Bi$_{6}$WO$_{12}$ (R-3), H in an interstitial position (H$_{\mathrm{i}}$)
functional: r²SCAN+rVV10 with HSE06 band edges
(+/-) transition level above the valence band: 2.76 eV
(+/-) transition level below the conduction band: 0.57 eV

ZnRhF$_{5}$ (C2/c), H in an interstitial position (H$_{\mathrm{i}}$)
functional: r²SCAN with HSE06 band edges
(+/0) donor level above the valence band: 2.01 eV
donor ionization energy (+/0): 1.22 eV

SrZrF$_{6}$ (Cmme), Al replacing Zr (Al$_{\mathrm{Zr}}$)
functional: r²SCAN with HSE06 band edges
remark: further charges may be stable
acceptor ionization energy (0/-): 2.05 eV
(0/-) acceptor level below the conduction band: 6.67 eV

BaAgScSe$_{3}$ (P2$_{1}$/m), Ag vacancy (V$_{\mathrm{Ag}}$)
functional: r²SCAN+rVV10 with HSE06 band edges
acceptor ionization energy (0/-): 0.03 eV
(0/-) acceptor level below the conduction band: 1.39 eV

Ag2CdGeS4 (Pmn21), Ge on Cd's site
functional: HSE06 hybrid DFT
remark: further charges may be stable
(2+/0) transition level above the valence band: 0.60 eV
(2+/0) transition level below the conduction band: 1.16 eV

GaAl7O12 (R-3), Mn on Ga's site
functional: r²SCAN with HSE06 band edges
(+/0) donor level above the valence band: 3.24 eV
donor ionization energy (+/0): 4.16 eV
acceptor ionization energy (0/-): 4.18 eV
(0/-) acceptor level below the conduction band: 3.22 eV
(-/3-) transition level above the valence band: 7.38 eV
(-/3-) transition level below the conduction band: 0.02 eV

CaMgSi2O6 (C2/c), Al on Si's site
functional: HSE06 hybrid DFT
acceptor ionization energy (0/-): 1.55 eV
(0/-) acceptor level below the conduction band: 4.95 eV

chalcopyrite CuAlS$_{2}$ (I-42d), antisite Al on the S sublattice (Al$_{\mathrm{S}}$)
functional: r²SCAN with HSE06 band edges
(-/2-) double acceptor level above the valence band: 3.04 eV
(-/2-) double acceptor level below the conduction band: 0.11 eV

Pb$_{3}$ZrTi$_{2}$O$_{9}$ (Pmm2), Eu replacing Pb (Eu$_{\mathrm{Pb}}$), site at 0 0 0, multiplicity 1, Wyckoff letter a
functional: HSE06 hybrid DFT
(+/0) donor level above the valence band: 2.09 eV
donor ionization energy (+/0): 1.29 eV

Zn3TeSe2 (Cc), interstitial Te
functional: HSE06 hybrid DFT
(2+/+) double donor level above the valence band: 0.42 eV
(2+/+) double donor level below the conduction band: 1.86 eV

Lu$_{5}$GaS$_{9}$ (P-1), antisite Ga on the Lu sublattice (Ga$_{\mathrm{Lu}}$), lattice site 2i, frac. coords [0.04, 0.19, 0.46]
functional: r²SCAN with HSE06 band edges
remark: further charges may be stable
(2+/0) transition level above the valence band: 0.77 eV
(2+/0) transition level below the conduction band: 1.99 eV
acceptor ionization energy (0/-): 2.56 eV
(0/-) acceptor level below the conduction band: 0.19 eV
(-/2-) double acceptor level above the valence band: 2.73 eV
(-/2-) double acceptor level below the conduction band: 0.02 eV

LuBiO$_{3}$ (Pnma), Bi self-interstitial (Bi$_{\mathrm{i}}$)
functional: r²SCAN with HSE06 band edges
remark: further charges may be stable
(5+/3+) transition level above the valence band: 0.43 eV
(5+/3+) transition level below the conduction band: 3.53 eV
(3+/+) transition level above the valence band: 1.81 eV
(3+/+) transition level below the conduction band: 2.15 eV

Ca$_{3}$In$_{2}$Si$_{3}$O$_{12}$ garnet, Li replacing Ca (Li$_{\mathrm{Ca}}$)
functional: DD-RSH-CAM
remark: further charges may be stable
acceptor ionization energy (0/-): 2.48 eV
(0/-) acceptor level below the conduction band: 5.05 eV

Cd$_{2}$OSe (I-42d), O vacancy (V$_{\mathrm{O}}$)
functional: DD-RSH-CAM
remark: further charges may be stable
(2+/+) double donor level above the valence band: 1.10 eV
(2+/+) double donor level below the conduction band: 0.03 eV
(+/0) donor level above the valence band: 1.14 eV
donor ionization energy (+/0): 0.00 eV

rock-salt SrSe, N replacing Se (N$_{\mathrm{Se}}$)
functional: HSE06 hybrid DFT
(2+/+) double donor level above the valence band: 0.55 eV
(2+/+) double donor level below the conduction band: 2.51 eV
(+/0) donor level above the valence band: 0.67 eV
donor ionization energy (+/0): 2.40 eV
acceptor ionization energy (0/-): 1.52 eV
(0/-) acceptor level below the conduction band: 1.55 eV

ordered MgSe$_{0.2}$S$_{0.8}$ (I4/mmm), Li replacing Mg (Li$_{\mathrm{Mg}}$), site at 0 0 0, multiplicity 2, Wyckoff letter a
functional: r²SCAN with HSE06 band edges
remark: further charges may be stable
acceptor ionization energy (0/-): 0.54 eV
(0/-) acceptor level below the conduction band: 2.98 eV